{"formula": "UAl₃", "sg": "Pm3̄m, No. 221", "xc": "vdW-DF3-opt2", "remark": "in its own antiferromagnetic order", "total spin moment per formula unit [μB]": 0.00}
{"formula": "FePO₄", "sg": "P1̄, No. 2", "xc": "r²SCAN+U+rVV10", "total spin moment per formula unit [μB]": 0.00}
{"formula": "MnIn2CrO6", "sg": "P1", "xc": "r²SCAN+U", "total spin moment per formula unit [μB]": 0.00}
{"formula": "La2ZnAs4", "sg": "P-4m2", "xc": "r²SCAN+rVV10", "total spin moment per formula unit [μB]": 0.00}
{"formula": "Y₂ZnNiSe₅", "sg": "P6₃/mmc, No. 194", "xc": "r²SCAN+rVV10", "total spin moment per formula unit [μB]": 0.00}
{"formula": "MoNiAs2", "sg": "P63/mmc", "xc": "r2SCAN", "total spin moment per formula unit [μB]": 0.00}
{"formula": "RbAuF₂", "sg": "R3̄m, No. 166", "xc": "r2SCAN", "total spin moment per formula unit [μB]": 0.00}
{"formula": "BaTiSe₃", "sg": "C222₁, No. 20", "xc": "r2SCAN", "total spin moment per formula unit [μB]": 0.00}
{"formula": "CaH2", "sg": "Fm-3m", "xc": "r2SCAN", "total spin moment per formula unit [μB]": 0.00}
{"formula": "MnTi₅Sb₂O₁₆", "sg": "Pmmm, No. 47", "xc": "r²SCAN+U", "total spin moment per formula unit [μB]": 0.00}
{"formula": "Ba(BF₄)₂", "sg": "C2/m, No. 12", "xc": "r2SCAN", "total spin moment per formula unit [μB]": 0.00}
{"formula": "Be15GaSi16As32", "sg": "I-4", "xc": "r²SCANh", "total spin moment per formula unit [μB]": 0.00}
{"formula": "SrIr₂SiP", "sg": "I4mm, No. 107", "xc": "PBEsol", "total spin moment per formula unit [μB]": 0.00}
{"formula": "Li₂HfO₃", "sg": "C2/c, No. 15", "xc": "HSE06", "total spin moment per formula unit [μB]": 0.00}
{"formula": "Li3Hf4Ni4In3Sn", "sg": "R3m", "xc": "HSE06", "total spin moment per formula unit [μB]": 0.00}
{"formula": "Li2YbGdF8", "sg": "I-4", "xc": "PBEsol+SOC", "remark": "4f moments left out; another spin order may be lower", "total spin moment per formula unit [μB]": 6.96}
{"formula": "ErBiO₃", "sg": "Ibca, No. 73", "xc": "r²SCAN+rVV10", "remark": "4f moments left out", "total spin moment per formula unit [μB]": 0.00}
{"formula": "HfGeTe₃", "sg": "R3̄, No. 148", "xc": "r²SCAN+rVV10", "total spin moment per formula unit [μB]": 0.00}
{"formula": "Ba(CN)2", "sg": "P42/nmc", "xc": "r2SCAN", "total spin moment per formula unit [μB]": 0.00}
{"formula": "Zn₇Be₈PdS₁₆", "sg": "P1, No. 1", "xc": "r2SCAN", "remark": "the magnetic order is undecided", "total spin moment per formula unit [μB]": 2.00}
{"formula": "CaBr₂Cl₄", "sg": "P2/m, No. 10", "xc": "r2SCAN", "total spin moment per formula unit [μB]": 0.00}
{"formula": "CuAl₃P₂S₂", "sg": "Pmn2₁, No. 31", "xc": "r2SCAN", "total spin moment per formula unit [μB]": 0.00}
{"formula": "Hf₄Ir₄Co₄ZnIn₃", "sg": "P4̄3m, No. 215", "xc": "PBEsol", "remark": "another spin order may be lower", "total spin moment per formula unit [μB]": 3.14}
{"formula": "YUO4", "sg": "P4/mmm", "xc": "r2SCAN", "remark": "the magnetic order is undecided", "total spin moment per formula unit [μB]": 1.00}